Computed values

## hexagonal ZnTe in P6422
r2SCAN+rVV10 results
cell volume (Z = 3): 152.9 Å³

## hexagonal TiS in P-6m2
MS2 results
unit cell volume (2 atoms): 29.65 Å³
volume per atom: 14.82 Å³